At the DFT-r2SCAN level, Mg2InY3Zn3 (space group Amm2) shows a conventional cell volume (Z = 2) of 401.8 Å³.
At the DFT-r2SCAN level, Mn4HgS4Te (space group Cm) shows a conventional cell volume (Z = 2) of 491.9 Å³.
According to PET-OMat-S (machine-learned potential), Ti2W2Co3PtSi8 (space group C2/m) has a conventional cell volume of 438.0 Å³ and a number of formula units Z of 2.
At the DFT-PBEsol level, NiFeCo6 (space group Cmmm) shows a conventional cell volume (16 atoms) of 168.2 Å³ and a volume per atom of 10.51 Å³.
At the DFT-r2SCAN level, MgCu2SnS4 (space group P-42m) shows a conventional cell volume (8 atoms) of 164.6 Å³.
At the DFT-HSE06 level, MgCdZnS3 (space group Imm2) shows a conventional cell volume of 271.3 Å³ and a number of atoms in the cell of 12.
At the r²SCAN+rVV10 level, MgPt2Ga2 (space group P-3m1) shows a conventional cell volume (5 atoms) of 83.45 Å³ and a volume per atom of 16.69 Å³.
At the PET-MAD-S 1.6 (machine-learned potential) level, Ga2NP (space group R3m) shows a conventional cell volume (hexagonal axes, 12 atoms) of 187.3 Å³.
According to DFT-HSE06, Ca2Gd3Bi3TeO13 (space group C2/m) has a conventional cell volume of 1600 Å³ and a number of formula units Z of 4.
According to DFT-r2SCAN, Ni3Cu2Ga (space group P2/m) has a conventional cell volume of 67.01 Å³ and a number of atoms in the cell of 6.
According to MACE-MPA-0 (machine-learned potential), TiNiCu (space group I4mm) has a conventional cell volume of 78.72 Å³ and a number of formula units Z of 2.
According to DFT-r2SCAN, LiRhTe2 (space group R-3m) has a conventional cell volume (hexagonal axes) of 276.7 Å³, a number of formula units Z of 3 and a volume per atom of 23.06 Å³.
According to DFT-r2SCAN, Pd3PtGe (space group C2/m) has a conventional cell volume of 303.4 Å³ and a number of atoms in the cell of 20.
According to PET-OMat-S (machine-learned potential), Au3Ge (space group I4/mmm) has a conventional cell volume of 145.2 Å³ and a number of formula units Z of 2.
At the DFT-r2SCAN level, B2 TaRu shows a conventional cell volume (Z = 1) of 31.56 Å³.
At the DFT-r2SCAN level, sodium pentafluoroantimonate(III) (space group P1) shows a conventional cell volume of 120.7 Å³ and a number of atoms in the cell of 8.
At the WC level, vacancy-ordered double perovskite rubidium hexabromopalladate shows a conventional cell volume (36 atoms) of 1105 Å³.
At the DFT-PBEsol level, InAl3AsSb3 (space group P3m1) shows a conventional cell volume of 232.0 Å³, a number of formula units Z of 1 and a volume per atom of 29.00 Å³.
According to optPBE-vdW, Ti3O (space group Cmmm) has a conventional cell volume of 108.7 Å³ and a number of formula units Z of 2.
At the PET-MAD-S 1.6 (machine-learned potential) level, In6BAs7 (space group R3m) shows a conventional cell volume (hexagonal axes, Z = 3) of 1107 Å³ and a volume per atom of 26.36 Å³.
According to DFT-r2SCAN, NaAgTe (space group Pnma) has a conventional cell volume (Z = 4) of 302.8 Å³.
According to DFT-r2SCAN, Li2MgPuSe4 (space group P2/m) has a conventional cell volume of 176.6 Å³ and a number of atoms in the cell of 8.
At the DFT-r2SCAN level, Sc5Ga2Sb2 (space group Cmce) shows a conventional cell volume (Z = 4) of 799.9 Å³.
At the AM05 level, ThSbTe (space group P4/nmm) shows a conventional cell volume (6 atoms) of 173.2 Å³.